Simulation summary

Calculations on silicon monoselenide [Cmc2$_1$] with QSGW with the vertex yield a quasiparticle band gap from QSGW including vertex corrections of 1.45 eV and a minimum direct band gap from QSGW with vertex corrections of 1.52 eV.